Calculated properties

Task: estimate the r2SCAN result for Cu1 S2 Tm1 (Pnma).
Answer: electric field gradient Vzz at Cu -3.15 ×10²¹ V/m², copper electric field gradient (EFG) asymmetry parameter 0.11, magnitude of the Cu quadrupole coupling constant 16.7 MHz and highest nuclear quadrupole resonance frequency of copper 8.39 MHz

Task: estimate the r2SCAN result for Ga3 Ge2 Ru1 Zr3 (P6̄2m).
Answer: electric field gradient Vzz at Zr 3.68 ×10²¹ V/m², zirconium electric field gradient (EFG) asymmetry parameter 0.23, magnitude of the Zr quadrupole coupling constant 15.7 MHz, highest nuclear quadrupole resonance frequency of zirconium 4.65 MHz, electric field gradient Vzz at Ru 2.12 ×10²¹ V/m² and ruthenium electric field gradient (EFG) asymmetry parameter 0.00

Task: estimate the r2SCAN result for Nb1 O4 Rh1 (I4₁md).
Answer: electric field gradient Vzz at Rh -7.17 ×10²¹ V/m², rhodium electric field gradient (EFG) asymmetry parameter 0.87, electric field gradient Vzz at Nb 4.49 ×10²¹ V/m², niobium electric field gradient (EFG) asymmetry parameter 0.20, magnitude of the Nb quadrupole coupling constant 34.7 MHz and highest nuclear quadrupole resonance frequency of niobium 5.77 MHz

Q: What does r2SCAN give for TiPdBi (I4/mmm)?
A: The electric field gradient Vzz at Ti is -3.54 ×10²¹ V/m², the titanium electric field gradient (EFG) asymmetry parameter is 0.17, the magnitude of the Ti quadrupole coupling constant is 21.1 MHz, the highest nuclear quadrupole resonance frequency of titanium is 4.51 MHz, the electric field gradient Vzz at Pd is 1.01 ×10²¹ V/m² and the palladium electric field gradient (EFG) asymmetry parameter is 0.00.

Task: estimate the r²SCAN+U result for Ce2OCl3 (C2/m).
Answer: electric field gradient Vzz at O 0.65 ×10²¹ V/m², oxygen electric field gradient (EFG) asymmetry parameter 0.68, magnitude of the O quadrupole coupling constant 0.405 MHz and highest nuclear quadrupole resonance frequency of oxygen 0.113 MHz

Q: What does r²SCAN+rVV10 give for Ag2 Cl6 La1 Li1 (R3)?
A: The electric field gradient Vzz at Li is 0.00 ×10²¹ V/m², the electric field gradient Vzz at La is 0.23 ×10²¹ V/m², the lanthanum electric field gradient (EFG) asymmetry parameter is 0.00, the magnitude of the La quadrupole coupling constant is 1.15 MHz and the highest nuclear quadrupole resonance frequency of lanthanum is 0.247 MHz.

Q: What does r2SCAN give for VAgSb (P4/nmm)?
A: The electric field gradient Vzz at V is 1.11 ×10²¹ V/m², the vanadium electric field gradient (EFG) asymmetry parameter is 0.00, the magnitude of the V quadrupole coupling constant is 1.40 MHz, the highest nuclear quadrupole resonance frequency of vanadium is 0.300 MHz, the electric field gradient Vzz at Ag is -4.57 ×10²¹ V/m² and the silver electric field gradient (EFG) asymmetry parameter is 0.00.

Q: What does r2SCAN give for BiMg2VO6 (Cmcm)?
A: The electric field gradient Vzz at Bi is -37.8 ×10²¹ V/m², the bismuth electric field gradient (EFG) asymmetry parameter is 0.27, the magnitude of the Bi quadrupole coupling constant is 386 MHz, the highest nuclear quadrupole resonance frequency of bismuth is 64.0 MHz, the electric field gradient Vzz at Mg is 1.46 ×10²¹ V/m² and the magnesium electric field gradient (EFG) asymmetry parameter is 0.54.